First-principles data

Within HSE06, the N–Cl complex (NO–ClO) in cubic cuprous oxide (Cu2O) (No. 224) (remark: Cl_O–N_O can rearrange into a lower defect) is found to have a donor level (0/+) above E_v of 0.12 eV and a donor level (0/+) below E_c of 1.91 eV.

Within r2SCAN+rVV10, a film of rhombohedral KErS2(0001) on cubic Mg2Sn(111) is found to have an ideal work of separation of 0.495 J/m², a minimum atom–atom distance between film and substrate of 2.43 Å and an interface dipole potential of -2.38 eV.

Conduction electrons in monoclinic Li4Ca2MgSi2N6 (No. 12) was studied in HSE06+SOC, where its Seebeck coefficient at 600 K and a carrier concentration of 1e+18 cm⁻³ equals -611 μV K⁻¹, its Seebeck coefficient at 600 K and a carrier concentration of 1e+19 cm⁻³ equals -414 μV K⁻¹, its Seebeck coefficient at 600 K and a carrier concentration of 1e+20 cm⁻³ equals -227 μV K⁻¹ and its Seebeck coefficient at 600 K and a carrier concentration of 1e+21 cm⁻³ equals -107 μV K⁻¹.

a film of hexagonal Mg(0001) on wurtzite-derived Mg2PN3(100) was studied in r2SCAN+rVV10 (remark: this method failed a lab check: work of separation), where its ideal work of separation equals 1.00 J/m².

hexagonal rubidium hexafluorosilicate (Rb2SiF6) (No. 186) was studied in HSE06, where its calculated band-gap energy equals 9.6 eV.

A Te-on-Cd antisite (TeCd) in tetragonal Cd3BeTe4 (No. 121) (2a (0, 0, 0)) was studied in r2SCAN+rVV10 with HSE06 band edges, where its zero-phonon energy for hole capture at a centre of charge -1 equals 1.35 eV, its relaxation energy E_rel (hole capture, initial charge -1) equals 0.74 eV, its mean phonon energy ħω for hole capture at q = -1 equals 12 meV, its lower limit of the Huang-Rhys parameter for hole capture at q = -1 equals 62.4, its classical barrier ΔE_b for non-radiative hole capture in the -1 charge state equals 0.13 eV and its peak photon energy emitted if hole capture by the -1 charge state is radiative equals 0.62 eV.

Within HSE06, monoclinic CsLaGeSe4 (No. 4) is found to have a calculated lowest direct bandgap of 2.71 eV and a calculated band-gap energy (incl. SOC) of 2.50 eV.

Janus SnSeS was studied in r2SCAN+rVV10, where its bulk modulus equals 34 GPa.

Within r²SCAN, tetragonal CaScHfPt2 (No. 119) is found to have a C11 of 138 GPa, a C12 of 89.1 GPa, a C13 of 88.1 GPa, a C33 of 146 GPa, a C44 of 25.7 GPa and a C66 of 47.5 GPa.

Cu6NiAl7Te14 (P-4m2) (u: 6.5, double counting: fixed, bands: pbesol, kelvin: 600) was studied in PBEsol+DMFT at 600 K with U = 6.5 eV and a fixed double counting, where its magnetic-ion share of the DMFT DOS at the gap edge where that share is smaller (0 if gapless or if a wide band sets the gap) equals 20 %.

VNbWC3 (I4mm) (+1% uniaxial strain along [100]) was studied in r²SCAN, where its N(E) within ~0.2 eV of E_F equals 0.460 states/eV per atom, its elastic strain energy equals 1.516 meV atom⁻¹ and its uniaxial tensile stress (negative in compression) equals 4.691 GPa.

tetragonal LaIr2Zn9 (No. 141) was studied in r²SCAN, where its ε_2^inter(0.5 eV) equals 93, its ε_2^inter(0.75 eV) equals 59, its ε_2^inter(1 eV) equals 44, its ε_2^inter(1.25 eV) equals 32, its ε_2^inter(1.5 eV) equals 28 and its ε_2^inter(2 eV) equals 18.